{"formula": "Ti3ZnO", "sg": "Cmcm, no. 63", "xc": "r2SCAN", "M_tot per f.u. [Bohr magnetons]": 0.00}
{"formula": "CuBe4BTe6", "sg": "C222", "xc": "r2SCAN+rVV10", "net magnetic moment [μB/formula unit]": 0.00}
{"formula": "Mg2Ti7O2N7", "sg": "I4/mmm", "xc": "r2SCAN+rVV10", "magnetic moment [μB per formula unit]": 0.00}
{"formula": "Ac2MgO4", "sg": "I4/mmm, no. 139", "xc": "r2SCAN", "magnetic moment [μB/formula unit]": 0.00}
{"formula": "V3PtB3", "sg": "Cmcm", "xc": "PBE", "net moment [μB/formula unit]": 0.00}
{"formula": "La2YSb2", "sg": "P4/mbm, no. 127", "xc": "r2SCAN+rVV10", "magnetic moment [μB/formula unit]": 0.79}
{"formula": "Ca2HgCdS4", "sg": "R-3m", "xc": "r2SCAN+rVV10", "total magnetic moment [μB per formula unit]": 0.00}
{"formula": "Mg4TaN4", "sg": "P21/c, no. 14", "xc": "r2SCAN", "magnetic moment [μB/formula unit]": 0.00}